Simulation summary

Task: estimate the r²SCAN+rVV10 result for HfTe (P4/nmm).
Answer: unit-cell volume 98.96 Å³ and number of atoms in the cell 4

Q: What does vdW-DF2 give for chalcopyrite CuGaS₂ (I4̄2d)?
A: The unit cell volume (16 atoms) is 334.7 Å³ and the volume per atom is 20.92 Å³.

Q: What does HSE06 give for ZrV₄W (F4̄3m)?
A: The unit cell volume (Z = 4) is 358.9 Å³.

Q: What does r2SCAN give for MnAl₂Si (P4₂/mnm)?
A: The unit cell volume (Z = 4) is 241.8 Å³.